r2SCAN meta-GGA run on monoclinic Rb3GaTe3 (C2/m) finished: unit cell volume (Z = 4) = 1224 Å³
DFT (PBEsol) run on tetragonal B2AsP (P-4m2) finished: unit cell volume (4 atoms) = 50.18 Å³
AM05 run on tetragonal HfWSe5 (I4mm) finished: volume of the unit cell (14 atoms) = 551.6 Å³
r2SCAN+rVV10 run on YCu2ScTe4 (I-4) finished: cell volume V (Z = 2) = 501.1 Å³, volume per atom = 31.32 Å³
r2SCAN meta-GGA run on orthorhombic DyPtGa (Pnma) finished: conventional cell volume (Z = 4) = 231.2 Å³
EAM (force field) run on tetragonal CoNi (P4/nmm) finished: unit cell volume (8 atoms) = 88.24 Å³, volume per atom = 11.03 Å³
SevenNet-l3i5+D3(BJ) (machine-learned potential) run on trigonal LaHfNbO6 (P-31c) finished: cell volume (18 atoms) = 257.8 Å³
PET-MAD-S 1.6+D3(BJ) (machine-learned potential) run on triclinic ordered Hf0.5Zr0.5Cl4 (P-1) finished: unit cell volume (20 atoms) = 546.0 Å³, volume per atom = 27.30 Å³
HSE12 run on cubic Mg3Y (Pm-3m) finished: volume of the unit cell (4 atoms) = 102.1 Å³
r2SCAN+U run on orthorhombic NaCaCo2F7 (Imma) finished: volume of the unit cell = 556.6 Å³, number of atoms in the cell = 44
r2SCAN meta-GGA run on orthorhombic TlCdCl3 (Pnma) finished: volume of the conventional unit cell (20 atoms) = 533.8 Å³
MACE-MPA-0 (machine-learned potential) run on CdZnSSe (P3m1) finished: cell volume V = 299.8 Å³, number of atoms in the cell = 12
DFT-LDA run on hexagonal GaP finished: cell volume V = 80.26 Å³, number of atoms in the cell = 4, volume per atom = 20.06 Å³
optB88-vdW run on trigonal SnGeSiO6 (P312) finished: conventional cell volume (Z = 1) = 89.51 Å³
r2SCAN meta-GGA run on cubic Sr2AuAs (Fm-3m) finished: unit cell volume = 440.7 Å³, number of atoms in the cell = 16, volume per atom = 27.54 Å³
HSE06 hybrid DFT run on triclinic RbKC2 (P-1) finished: unit-cell volume = 446.4 Å³, number of formula units Z = 4
r2SCAN meta-GGA run on monoclinic Li4Co3OF8 (Cm) finished: unit cell volume = 299.3 Å³, number of formula units Z = 2
r2SCAN+rVV10 run on orthorhombic KOH·H2O (Pmm2) finished: volume of the unit cell (6 atoms) = 66.54 Å³
r2SCAN meta-GGA run on tetragonal Fe4CoSiB2 (I4/mcm) finished: volume of the conventional unit cell (Z = 4) = 310.4 Å³, volume per atom = 9.700 Å³
r2SCAN meta-GGA run on Gd(CO3)F (P-62m) finished: unit cell volume (Z = 3) = 201.6 Å³
MACE-MPA-0 (machine-learned potential) run on face-centered cubic Zr finished: unit-cell volume (4 atoms) = 93.27 Å³
r2SCAN+rVV10 run on Ca3GeSe3S (R3m) finished: unit cell volume (hexagonal axes, 24 atoms) = 594.2 Å³, volume per atom = 24.76 Å³
DFT (PBE) run on rhombohedral PtNi3Si4 (R3) finished: conventional cell volume (hexagonal axes) = 298.2 Å³, number of atoms in the cell = 24, volume per atom = 12.42 Å³
DFT (PBEsol) run on monoclinic Cu2HfS3 (P2_1/m) finished: unit cell volume (Z = 2) = 221.4 Å³
HSE06 hybrid DFT run on orthorhombic BiAlO3 (Pcca) finished: unit cell volume (20 atoms) = 267.4 Å³
DFT (PBEsol) run on TiTaPtAl3 (Amm2) finished: unit cell volume (12 atoms) = 184.9 Å³
r2SCAN meta-GGA run on rhombohedral BiFeO3 (R3c) finished: volume of the unit cell (hexagonal axes) = 373.5 Å³, number of atoms in the cell = 30
r2SCAN meta-GGA run on hexagonal BaAu2Ga3 (P6/mmm) finished: unit cell volume = 128.5 Å³, number of formula units Z = 1
OFR2 run on trigonal Al3BAs3Sb (P3m1) finished: unit cell volume (8 atoms) = 176.1 Å³, volume per atom = 22.01 Å³
r2SCAN+rVV10 run on hexagonal Mn2GeTe3 (P6_3/mmc) finished: volume of the conventional unit cell (Z = 2) = 298.4 Å³
MACE-MPA-0 (machine-learned potential) run on tetragonal V4Ru3Co (P4/mmm) finished: volume of the conventional unit cell (Z = 1) = 105.6 Å³, volume per atom = 13.20 Å³
OFR2 run on Sn3PbS8 (R-3) finished: unit-cell volume (hexagonal axes, 36 atoms) = 927.2 Å³